1. Se2O [No. 5]: HSE06 hybrid DFT (remark: doubtful) refractive index at 589 nm 3.697
2. In7OsV8O32 [C2/m]: r2SCAN meta-GGA (remark: the magnetic order is undecided) net moment 0.02 μB/atom